## KPdSn3 (space group I4mm), (001) surface
DFT-r2SCAN results
r2SCAN E_ads(CO₂, molecular): -0.58 eV